r2SCAN+rVV10 gives tetragonal MgGa2Se4 (magnesium gallium selenide) [I-42m] a pressure coefficient of the band gap dE_g/dP of 54.8 meV/GPa, a calculated dE_g/d ln V of -2.31 eV, a calculated V(∂Eg^dir/∂V) of -2.18 eV and a bulk modulus (K) of 42.2 GPa.
r2SCAN+U predicts that triclinic V5FeO12 [P1] has a pressure coefficient of the band gap dE_g/dP of -22.6 meV/GPa, a calculated dE_g/d ln V of 1.54 eV, a calculated V(∂Eg^dir/∂V) of 1.08 eV, a volume scaling exponent of the magnetic moment of -0.08 and a bulk modulus (K) of 68.0 GPa.
r2SCAN gives monoclinic CaAgSe2O6 [C2/c] a pressure coefficient of the band gap dE_g/dP of -1.4 meV/GPa, a calculated dE_g/d ln V of 0.05 eV, a calculated V(∂Eg^dir/∂V) of -0.07 eV, a volume scaling exponent of the magnetic moment of 0.04 and a bulk modulus (K) of 37.6 GPa.
r2SCAN gives monoclinic SmLiP4O12 [C2/c] (remark: 4f levels left out) a pressure coefficient of the band gap dE_g/dP of 64.9 meV/GPa, a calculated dE_g/d ln V of -3.80 eV, a calculated V(∂Eg^dir/∂V) of -3.81 eV and a bulk modulus (K) of 58.6 GPa.
r2SCAN+U gives Ag3CoF6 [P21/c] a pressure coefficient of the band gap dE_g/dP of -13.6 meV/GPa, a calculated dE_g/d ln V of 0.76 eV, a calculated V(∂Eg^dir/∂V) of 1.34 eV, a volume scaling exponent of the magnetic moment of 0.02 and a bulk modulus (K) of 55.5 GPa.
r2SCAN gives monoclinic BiNdBa2O6 [C2/m] (remark: 4f levels left out) a pressure coefficient of the band gap dE_g/dP of 47.2 meV/GPa, a calculated dE_g/d ln V of -5.65 eV, a calculated V(∂Eg^dir/∂V) of -6.92 eV and a bulk modulus (K) of 120 GPa.
r2SCAN gives cubic Tl18Na15K6H [Pm-3] a pressure coefficient of the band gap dE_g/dP of -16.6 meV/GPa, a calculated dE_g/d ln V of 0.30 eV, a calculated V(∂Eg^dir/∂V) of -0.32 eV and a bulk modulus (K) of 17.9 GPa.
r2SCAN predicts that MgZn2Se3 [Cc] has a pressure coefficient of the band gap dE_g/dP of 73.2 meV/GPa, a calculated dE_g/d ln V of -4.35 eV, a calculated V(∂Eg^dir/∂V) of -4.35 eV and a bulk modulus (K) of 59.4 GPa.
r2SCAN predicts that alpha-zinc orthovanadate has a pressure coefficient of the band gap dE_g/dP of -6.4 meV/GPa, a calculated dE_g/d ln V of 0.83 eV, a calculated V(∂Eg^dir/∂V) of 0.88 eV and a bulk modulus (K) of 130 GPa. Measurements on it find a bulk modulus of 120 GPa (kagome staircase, orthorhombic, XRD under pressure).
r2SCAN predicts that orthorhombic Ca3SiP4 [Pnma] has a pressure coefficient of the band gap dE_g/dP of -18.5 meV/GPa, a calculated dE_g/d ln V of 0.99 eV, a calculated V(∂Eg^dir/∂V) of 0.99 eV and a bulk modulus (K) of 53.4 GPa.
r2SCAN+rVV10 gives Pd3P2Se6S2 [P-3m1] a pressure coefficient of the band gap dE_g/dP of -204 meV/GPa, a calculated dE_g/d ln V of 3.78 eV, a calculated V(∂Eg^dir/∂V) of 3.45 eV and a bulk modulus (K) of 18.5 GPa.
r2SCAN+U gives Sr2LaFe3O9 [P-3m1] a pressure coefficient of the band gap dE_g/dP of 4.7 meV/GPa, a calculated dE_g/d ln V of -0.81 eV, a calculated V(∂Eg^dir/∂V) of -0.33 eV, a volume scaling exponent of the magnetic moment of 0.22 and a bulk modulus (K) of 172 GPa.
r2SCAN+rVV10 predicts that beta-mercury peroxide has a pressure coefficient of the band gap dE_g/dP of -74.7 meV/GPa, a calculated dE_g/d ln V of 3.46 eV, a calculated V(∂Eg^dir/∂V) of 3.43 eV and a bulk modulus (K) of 46.3 GPa.
r2SCAN+U predicts that orthorhombic Ti3Cr2La2Ba3O15 [Cmmm] has a pressure coefficient of the band gap dE_g/dP of -12.8 meV/GPa, a calculated dE_g/d ln V of 2.38 eV, a calculated V(∂Eg^dir/∂V) of 2.37 eV, a volume scaling exponent of the magnetic moment of 0.20 and a bulk modulus (K) of 186 GPa.
r2SCAN+rVV10 predicts that monoclinic C8H10O5 [P2_1] has a pressure coefficient of the band gap dE_g/dP of -97.2 meV/GPa, a calculated dE_g/d ln V of 1.59 eV, a calculated V(∂Eg^dir/∂V) of 1.07 eV and a bulk modulus (K) of 16.3 GPa.
r2SCAN gives tetragonal Cu2Sr4BaN4 [P4/ncc] a pressure coefficient of the band gap dE_g/dP of -4.4 meV/GPa, a calculated dE_g/d ln V of 0.25 eV, a calculated V(∂Eg^dir/∂V) of 0.52 eV and a bulk modulus (K) of 55.9 GPa.
r2SCAN gives orthorhombic Hf3O3N2 [Cmcm] a pressure coefficient of the band gap dE_g/dP of 6.6 meV/GPa, a calculated dE_g/d ln V of -1.28 eV, a calculated V(∂Eg^dir/∂V) of -1.41 eV and a bulk modulus (K) of 194 GPa.
r2SCAN predicts that BeAl2Se4 [I-4] has a pressure coefficient of the band gap dE_g/dP of -48.3 meV/GPa, a calculated dE_g/d ln V of 2.48 eV, a calculated V(∂Eg^dir/∂V) of 2.57 eV and a bulk modulus (K) of 51.3 GPa.
r2SCAN gives tetragonal Pa2CeCaO8 [I-4m2] a pressure coefficient of the band gap dE_g/dP of 27.9 meV/GPa, a calculated dE_g/d ln V of -5.47 eV, a calculated V(∂Eg^dir/∂V) of -5.47 eV and a bulk modulus (K) of 196 GPa.
r2SCAN+U predicts that Sr2Fe2O5 [Pbam] has a pressure coefficient of the band gap dE_g/dP of -8.2 meV/GPa, a calculated dE_g/d ln V of 1.00 eV, a calculated V(∂Eg^dir/∂V) of 0.85 eV, a volume scaling exponent of the magnetic moment of 0.16 and a bulk modulus (K) of 122 GPa.
r2SCAN predicts that monoclinic Ca3TeO6 (calcium orthotellurate) [P2_1/c] has a pressure coefficient of the band gap dE_g/dP of 62.1 meV/GPa, a calculated dE_g/d ln V of -7.80 eV, a calculated V(∂Eg^dir/∂V) of -8.38 eV and a bulk modulus (K) of 125 GPa.
r2SCAN+rVV10 gives C6H14Cl6N2Pt [R-3m] a pressure coefficient of the band gap dE_g/dP of -22.5 meV/GPa, a calculated dE_g/d ln V of 0.47 eV, a calculated V(∂Eg^dir/∂V) of 0.47 eV and a bulk modulus (K) of 20.8 GPa.
r2SCAN gives cubic CrAsTe [P2_13] a pressure coefficient of the band gap dE_g/dP of 30.6 meV/GPa, a calculated dE_g/d ln V of -2.35 eV, a calculated V(∂Eg^dir/∂V) of -1.88 eV, a volume scaling exponent of the magnetic moment of 0.56 and a bulk modulus (K) of 76.8 GPa.
r2SCAN predicts that zircon-type hafnium silicate has a pressure coefficient of the band gap dE_g/dP of 24.7 meV/GPa, a calculated dE_g/d ln V of -5.82 eV, a calculated V(∂Eg^dir/∂V) of -7.10 eV and a bulk modulus (K) of 235 GPa.